| Crystal | Theory | Remark | Allen-Feldman thermal conductivity at 300 K [W/(m K)] | Thermal diffusivity at 300 K [mm²/s] |
|---|---|---|---|---|
| glassy Si19C42H39 (at.%, 1.984 g/cc) | r2SCAN+rVV10 | a learned potential made the glass; this method failed its lab check; its conductivities tend to be low | 0.671 | 0.368 |
| glassy Ge20Te38S42 | r2SCAN+rVV10 | a learned potential made the glass; the alloy has partly unmixed; this method failed its lab check; its conductivities tend to be low | 0.142 | 0.117 |
| glassy (HfO2)0.72(TiO2)0.28 | r2SCAN+rVV10 | a learned potential made the glass; this method failed its lab check; its conductivities tend to be low | 0.882 | 0.339 |
| glassy Si36B58C6 (at.%, 2.074 g/cc) | r2SCAN+rVV10 | a learned potential made the glass; this method failed its lab check; its conductivities tend to be low | 0.753 | 0.390 |
| amorphous Ti44Hf32Y24 oxide | r2SCAN+rVV10 | a learned potential made the glass; this method failed its lab check; its conductivities tend to be low | 0.920 | 0.360 |
| glassy (In2O3)0.399(GeO2)0.308(SnO2)0.182(SiO2)0.112 | r2SCAN+rVV10 | a learned potential made the glass; this method failed its lab check; its conductivities tend to be low | 0.680 | 0.286 |
| glassy (Ta2O5)0.258(HfO2)0.415(GeO2)0.327 | r2SCAN+rVV10 | a learned potential made the glass; this method failed its lab check; its conductivities tend to be low | 0.646 | 0.290 |
| glassy (SnO2)0.728(Ga2O3)0.156(ZnO)0.116 | r2SCAN+rVV10 | a learned potential made the glass; this method failed its lab check; its conductivities tend to be low | 0.813 | 0.324 |
| glassy (HfO2)0.777(SiO2)0.093(ZrO2)0.093(Ta2O5)0.036 | r2SCAN+rVV10 | a learned potential made the glass; this method failed its lab check; its conductivities tend to be low | 0.809 | 0.324 |
| glassy (BaO)0.34(ZrO2)0.08(TeO2)0.58 | r2SCAN+rVV10 | a learned potential made the glass; this method failed its lab check; its conductivities tend to be low | 0.394 | 0.215 |
| glassy Ge39Te61 | r2SCAN+rVV10 | a learned potential made the glass; this method failed its lab check; its conductivities tend to be low | 0.155 | 0.123 |
| amorphous Ti52La48 oxide | r2SCAN+rVV10 | a learned potential made the glass; this method failed its lab check; its conductivities tend to be low | 0.829 | 0.355 |
| glassy Si0.41Al0.38Ca0.21O0.64N0.64 | r2SCAN+rVV10 | a learned potential made the glass; this method failed its lab check; its conductivities tend to be low | 1.16 | 0.530 |
| glassy Hf0.85Lu0.09Si0.06O0.782N0.782 | r2SCAN+rVV10 | a learned potential made the glass; this method failed its lab check; its conductivities tend to be low | 0.762 | 0.319 |
| amorphous Si86B14 oxide | r2SCAN+rVV10 | a learned potential made the glass; this method failed its lab check; its conductivities tend to be low | 0.876 | 0.541 |
| amorphous Hf46Al38Si16 oxide | r2SCAN+rVV10 | a learned potential made the glass; this method failed its lab check; its conductivities tend to be low | 0.829 | 0.342 |